Calculated properties

ReCu3Nd4O12 (Pmmn); r2SCAN; volume: 14.4 Å³ per atom
AuLa (Pnma); phonons alone in PBEsol, at 300 K; mean free path of electrons at 300 K: 4.5 nm
PtHfSi (F-43m), -1.2% biaxial strain in the (001) plane; AM05+SOC; hole mass (harmonic mean over directions): 0.452 m_e; energy relative to the unstrained cell: 3.926 meV/atom; mean in-plane stress, positive in tension: -2.855 GPa
Ca3GeO (Pnma); HSE06; magnetic moment: 0.00 μB per atom
FeBa3N3 (P6_3/m); r2SCAN; density: 5.38 g/cm³
Ag3RbBr4 (Pm-3m); PBEsol; mean electronic relative permittivity: 5.331; long-wavelength refractive index (mean over directions): 2.309; birefringence (extraordinary less ordinary index): 0.000
TiNbCo6 (P4/mmm); MACE-MPA-0 (machine-learned potential); lowest optical phonon at the zone centre (negative if imaginary): 145.0 cm⁻¹
WC-type NbN (P-6m2); PBEsol; phonon-limited resistivity at 300 K: 30.2 μΩ cm; vs observed: NbN (fcc, Fm-3m): resistivity = 78 μΩ cm
Be2CoTi (F-43m); r2SCAN; density: 4.83 g/cm³; energy above competing phases: 111 meV/atom; cohesive energy: 4.44 eV/atom; states at Fermi level: 0.44 per eV per atom
W2TaCu (P4mm); EAM (force field) (remark: doubtful: it relaxed to a cell whose proportions differ from the given one's by over 8%); volume: 15.5 Å³ per atom
WTiN (P4/nmm); PBEsol; elastic constant C33: 343.6 GPa; elastic constant C44: 82.59 GPa; Poisson's ratio (Hill average): 0.312; longitudinal speed of sound in a polycrystal: 5.902 km/s; transverse speed of sound in a polycrystal: 3.083 km/s; elastic Debye temperature: 452.1 K
anticotunnite lithia; r2SCAN; density: 2.19 g/cm³; energy above competing phases: 89 meV/atom; cohesive energy: 3.89 eV/atom; vs observed: Li2O (Fm-3m): density = 2.013 g/cm³ (given as specific gravity), cohesive energy = 279 kcal/mol (298 K)